DFT results

At the optB88-vdW level, PbGeSi<sub>4</sub> in P3m1 shows a density of states within about 0.2 eV of the Fermi level of 0.114 states/eV per atom. According to PBE, VSiSb in P4/nmm has an energy of formation of -0.3 eV per atom.